Computed values

We ran r2SCAN on RbLiZn3O4 in Cm and found that its hole effective mass mh* at 15° from the (100) normal is 1.4 m_e, its hole effective mass along the b axis is 1.7 m_e and its hole band mass in a direction inclined at 15° to [001] is 6.2 m_e. We ran r2SCAN on the L12 Mn3Rh(110) surface (terminated by half a layer of MnRh over 2 Mn) and found that its surface energy σ is 2.02 J m⁻².